## monoclinic BiLa6P2Se3 (space group C2/m, monoclinic)
r2SCAN+rVV10 results
bulk modulus: 70 GPa

## hexagonal GaNiCe (space group P-62m, hexagonal)
r²SCAN results
bulk modulus: 101 GPa

## trigonal Hg2Cu2MgSr (space group P-3m1, trigonal)
LDA results
bulk modulus: 77 GPa

## monoclinic Sc12C5O (space group C2/m, monoclinic)
r²SCAN results
bulk modulus: 87 GPa

## Sc6IrAs2 (space group P-62m)
r²SCAN results
bulk modulus: 92 GPa

## Bi2Sn2Te5 (space group P-3m1)
r2SCAN+rVV10 results
bulk modulus: 34 GPa

## orthorhombic CuZr2P (space group Amm2, orthorhombic)
r²SCAN results
bulk modulus: 153 GPa

## trigonal Ge3Si2C (space group P3m1, trigonal)
GGA-PBEsol results
bulk modulus: 92 GPa

## rhombohedral Fe7Nb2Ta4H3 (space group R32, rhombohedral)
r²SCAN results
bulk modulus: 170 GPa

## tetragonal Ti4La3N8 (space group I4/mmm, tetragonal)
r²SCAN results
bulk modulus: 170 GPa

## triclinic C6H10NNaO9S (space group P-1, triclinic)
r2SCAN+rVV10 results
bulk modulus: 24 GPa

## Ti6C3ON2 (space group C2/m)
r²SCAN results
bulk modulus: 268 GPa